formula, symmetry, functional, energy above hull [meV/atom], cohesive energy [eV/atom], density [g/cm³]
Li4Sc3AlSe8, R-3m, DFT (r2SCAN), 41, 4.29, 4.22